compound & space group & functional & remark & magnetic moment [μB per formula unit] \\
\hline
Sr$_2$Pt$_5$B$_2$ & P4/mmm, No. 123 & LDA & - & 0.00 \\
YRhIn & Pnma, No. 62 & r²SCAN & - & 0.00 \\
RbCoO$_2$ & I$\bar{4}$2d, No. 122 & r²SCAN+U & - & 0.00 \\
Mg$_4$CdS$_5$ & R$\bar{3}$m, No. 166 & r²SCAN+rVV10 & - & 0.00 \\
ThRu$_2$Si$_2$ & I4/mmm, No. 139 & r²SCAN & - & 0.00 \\
CoCu$_2$Pt$_2$Pd$_4$ & Imm2, No. 44 & mBEEF & another spin order may be lower & 3.03 \\
Sc$_4$GeS$_3$ & Pnnm, No. 58 & r²SCAN & - & 0.00 \\
CoAl$_2$ & P4/mmm, No. 123 & r²SCAN & - & 0.00 \\
Ti$_2$V$_2$Mn$_3$Co & R$\bar{3}$m, No. 166 & r²SCAN & - & 3.35 \\
MgMn4SeTe4 & R3m & HSE06 & another spin order may be lower & 20.00 \\
NiPd$_{14}$Sb & Amm2, No. 38 & r²SCAN & - & 3.54 \\
EuGe$_2$P$_2$ & R$\bar{3}$m, No. 166 & HSE06 & another spin order may be lower & 7.02 \\
aluminium niobate (AlNbO$_4$) & P2/c, No. 13 & HSE06 & - & 0.00 \\
Gd$_2$HfN$_2$S$_2$ & I4/mmm, No. 139 & r²SCAN & another spin order may be lower & 14.0 \\
La2ScCrSe6 & P21/c & r²SCAN & - & 3.0 \\
BaCaCuF$_7$ & P2$_1$/c, No. 14 & r²SCAN & - & 0.00 \\